DFT results

* hexagonal titanium chromium carbide (TiCrC2) (P63/mmc), (10-11) face: r2SCAN meta-GGA surface energy 2.42 J/m²
* monoclinic C8H12Cu2O8P2 (P21/c): r²SCAN+rVV10 electrons per atom (filled shells, Cu 3d) 9.2, band centre from the valence band top (filled shells, Cu 3d) -2.19 eV, electrons per atom (filled shells, H 1s) 0.6, band centre from the valence band top (filled shells, H 1s) -5.96 eV, electrons per atom (filled shells, C 2p) 3.0, band centre from the valence band top (filled shells, C 2p) -4.53 eV
* tetragonal Sr2MgAg3Ga4 intermetallic (P-4m2): r2SCAN meta-GGA nearest neighbours (Ag–Ga) 2.62 Å, nearest neighbours (Mg–Ga) 2.73 Å, nearest neighbours (Sr–Ag) 3.38 Å
* monoclinic strontium iron tungsten oxide (Sr5Fe4WO15) (C2/m): r²SCAN+U hole mass (at 5° from a) 0.48 m_e, hole mass (along b) 1.2 m_e, hole mass (at 5° from the normal to the ab plane) 3.1 m_e
* monoclinic NaCo(CO3)(PO4) (P21): r²SCAN+U mean Bader charge (Na) 0.91 e, mean Bader charge (Co) 1.74 e, mean Bader charge (C) 2.38 e, mean Bader charge (P) 3.87 e, mean Bader charge (O) -1.27 e
* tetragonal Ca3ZnON2 (P4/mmm): r2SCAN meta-GGA electronic permittivity 5.05, ionic permittivity 9.95, refractive index 2.25, birefringence 0.246, reflectance below the gap 0.147, electronic polarisability 14.6 Å³ per formula unit
* Dion–Jacobson phase CsSr2Nb3O10: r2SCAN meta-GGA distance to the next valence band 0.00 eV
* monoclinic palladium platinum telluride (Pd2PtTe6) (C2/m): r²SCAN+rVV10 states at the Fermi level 0.37 per eV per atom